Calculated properties

Crystal; Symmetry; System; Method; Cubic force at classical thermal amplitudes (% of harmonic); Percent of heat-carrying phonon scattering due to four-phonon processes; Wave-like tunneling share of κL in percent
Sr6SnO8; Fm-3m; at 300 K; r²SCAN; 18; 5; 6
rock-salt SrSe; Fm-3m; at 600 K; r2SCAN+rVV10; 24; 29; 1
Ge3AsP2; C2/m; at 600 K; r2SCAN+rVV10; 21; 12; 1
rhombohedral KBiTe2; R-3m; at 300 K; r2SCAN+rVV10; 25; 12; 8